Simulation summary

We ran PBEsol, quasi-harmonic to first order, at constant pressure, with the electrons' part, if any on D03 Mg3Tb and found that its C_p at 300 K (PBEsol) is 97.6 J/(mol K).